Simulation summary

| Crystal | Space group | Functional | Result |
|---|---|---|---|
| PdSe | No. 131 | vdW-DF2 | unit cell volume 100.9 Å³; number of atoms in the cell 4 |
| Se4Te2Ti3 | No. 12 | r2SCAN+D3(BJ) | unit cell volume 426.9 Å³; number of formula units Z 2; volume per atom 23.71 Å³ |
| Ba5Lu4O10SrTe2 | No. 107 | HSE | unit cell volume 888.6 Å³; number of formula units Z 2; volume per atom 20.20 Å³ |
| Co3Cu3Ni | No. 160 | GGA-PBEsol | volume of the conventional unit cell (hexagonal axes) 226.4 Å³; number of formula units Z 3 |
| Ca3OSi | No. 74 | LDA | conventional cell volume (Z = 4) 388.9 Å³ |
| Fe2NbSb | P3m1 | r2SCAN+rVV10 | volume of the unit cell 381.4 Å³; number of atoms in the cell 24 |
| Pb2Ge8Se3STe6 | Cm | PET-OMAD-S (machine-learned potential) | volume of the conventional unit cell (40 atoms) 1022 Å³ |
| HfNiGa2 | Cmcm | SevenNet-0 (machine-learned potential) | cell volume V (16 atoms) 245.6 Å³ |
| Al2CoNi | No. 4 | PET-OMat-S (machine-learned potential) | unit cell volume 97.52 Å³; number of atoms in the cell 8 |
| Ag2Al2La | No. 129 | r²SCAN | cell volume V (10 atoms) 213.5 Å³ |
| H2KO3PS | No. 8 | r²SCAN | conventional cell volume 227.2 Å³; number of atoms in the cell 16 |
| Fe2MnGa | Fm-3m | r2SCAN+rVV10 | unit cell volume (16 atoms) 201.1 Å³; volume per atom 12.57 Å³ |
| Pu(NO2)3 | R3m | r²SCAN | cell volume V (hexagonal axes, 30 atoms) 376.2 Å³ |
| gamma-CaO6P2 | - | r²SCAN | conventional cell volume (Z = 8) 943.9 Å³ |
| CoRh3Sc2Sn2 | No. 69 | r²SCAN | cell volume V 515.2 Å³; number of atoms in the cell 32 |
| B6TaTi4 | No. 65 | r²SCAN | cell volume V (Z = 2) 222.9 Å³ |
| Al2LiMg2PTe4 | No. 14 | r²SCAN | cell volume V (Z = 4) 1180 Å³; volume per atom 29.50 Å³ |
| Ga3N2As | Imm2 | GGA-PBE | cell volume (Z = 2) 180.5 Å³ |
| AsBaPZn2 | No. 14 | r²SCAN | unit cell volume (Z = 4) 461.4 Å³; volume per atom 23.07 Å³ |
| CoH3Sn | No. 63 | LDA | unit cell volume 191.9 Å³; number of atoms in the cell 20 |
| Ce2PaS6Tl2 | No. 12 | r2SCAN+rVV10 | conventional cell volume 660.7 Å³; number of formula units Z 2 |
| Ca2GePd4Sb2Si | No. 38 | r²SCAN | volume of the unit cell 406.8 Å³; number of formula units Z 2 |
| Co2TeY2 | No. 187 | GGA-PBEsol | unit cell volume (5 atoms) 105.2 Å³ |
| HgIn4SSb4 | No. 160 | HSE12 | volume of the unit cell (hexagonal axes) 994.8 Å³; number of formula units Z 3 |